- In4NAs3 (space group Amm2): WC theoretical band gap 0.00 eV